crystal & space group & method & remark & result \\
\hline
OSTh & P4/nmm & HSE06 + SOC & - & a-axis Seebeck coefficient α_a (undoped, T = 900 K) -383 uV/K; undoped thermopower at 900 K with ∇T along c -63 uV/K \\
Bi2S5Te & Cmcm & r2SCAN + SOC & The undoped crystal's own electrons and holes change the coefficient by 10 μV/K or more up to 10¹⁹ per cm³ at 600 K and up to 10²⁰ at 900 K, and the second set's often at heavier doping and lower temperature too. Those values, of which some even have their sign reversed, hang on the gap, and on giving electrons and holes the same relaxation time. r2SCAN usually makes a gap too narrow. HSE06 gives these bands a gap of 0.59 eV & intrinsic S at room temperature -389 uV/K; intrinsic S at 600 K -245 uV/K; intrinsic S at 900 K -191 uV/K \\